At the PBE force theorem, mean field level, MnCoGe [No. 129] (transition: Néel) shows a T_N (MFA, magnetic force theorem) of 727 K.